r2SCAN meta-GGA predicts that Pd<sub>6</sub>Mg<sub>5</sub>Sb (space group Cmmm) has a σ<sub>abs</sub>/V for a small spherical nanoparticle in water at λ = 400–700 nm of 29 μm²/μm³ and a σ<sub>abs</sub>/V for a small spherical nanoparticle in water at λ = 700–1350 nm of 4.0 μm²/μm³.
r2SCAN meta-GGA predicts that Nb10Si6C (space group P-31m) has a σ<sub>abs</sub>/V for a small spherical nanoparticle in water at λ = 400–700 nm of 13 μm²/μm³ and a σ<sub>abs</sub>/V for a small spherical nanoparticle in water at λ = 700–1350 nm of 4.5 μm²/μm³.
r2SCAN meta-GGA predicts that Ca6Zn2N (space group Fm-3m) has a σ<sub>abs</sub>/V for a small spherical nanoparticle in water at λ = 400–700 nm of 36 μm²/μm³ and a σ<sub>abs</sub>/V for a small spherical nanoparticle in water at λ = 700–1350 nm of 12 μm²/μm³.
r2SCAN meta-GGA predicts that Ga<sub>2</sub>AgCa<sub>2</sub> (space group C2/m) has a σ<sub>abs</sub>/V for a small spherical nanoparticle in water at λ = 400–700 nm of 25 μm²/μm³ and a σ<sub>abs</sub>/V for a small spherical nanoparticle in water at λ = 700–1350 nm of 6.3 μm²/μm³.